DFT results

1. (110) VTi3N4 surface [Cmmm, #65], outermost layer a half-occupied layer of TiV, subsurface 2 N: DFT-r2SCAN μ_loc (topmost V atoms) 1.02 Bohr magnetons